Task: estimate the r2SCAN meta-GGA result for the Pd1 Sc1(211) surface (Pm-3m, #221).
Answer: electron work function 3.4 eV

Q: What does r2SCAN meta-GGA give for the Gd3 O1 Sc1(111) surface (Pm-3m, #221) (O-terminated, with Gd3Sc beneath)?
A: The electron work function is 3.4 eV.

Task: estimate the r2SCAN meta-GGA result for the Mo1 Ru1 V1(100) surface (P4/nmm, #129) (4.5 Å thick film) (remark: doubtful).
Answer: electron work function 3.9 eV

Task: estimate the r2SCAN meta-GGA result for the Ga2 Ni1 Sc1(001) surface (Cmcm, #63) (Ga-terminated, with ScNi beneath).
Answer: electron work function 4.4 eV

Q: What does vdW-DF-cx give for a thin film exposing the (100) face of Pd3 Pt2 Zn2 (about 13 Å thick, orientation given in the ordered crystal's axes, with copper in place of the outermost palladium)?
A: The electron work function is 4.4 eV.

Task: estimate the DFT (PBEsol) result for the (110) surface of HfTiMoNi (F-43m) (4.4 Å film).
Answer: electron work function 4.1 eV

Task: estimate the r2SCAN meta-GGA result for the Al3 Fe4 Ge1(100) surface (P4/mmm, #123) (terminated by 4 Fe, with Al3Ge beneath).
Answer: electron work function 4.1 eV

Q: What does r2SCAN meta-GGA give for the Rh4 Sb1 Sn3 Sr2(101) surface (P-4m2, #115) (terminated by a half layer of Sr, with RhSn beneath)?
A: The electron work function is 2.9 eV.

Task: estimate the r2SCAN meta-GGA result for the (001) surface of ScMnSi2 (Pbam) (ending in 4 Si over 2 Si).
Answer: electron work function 4.9 eV

Q: What does r2SCAN meta-GGA give for the monoclinic MoO2(011) surface (P2_1/c, #14)?
A: The electron work function is 5.3 eV.
When MoO2 (P21/c) is measured, the work function is 5.9 eV (photoemission spectroscopy).

Q: What does r2SCAN meta-GGA give for the Cu1 F1 Mn1 O3(011) surface (Imma, #74) (terminated by 2 O, with Mn beneath)?
A: The electron work function is 7.3 eV.

Q: What does r2SCAN meta-GGA give for the C2 Ti3 V1(110) surface (Imma, #74) (Ti-terminated, with TiVC beneath)?
A: The electron work function is 4.0 eV.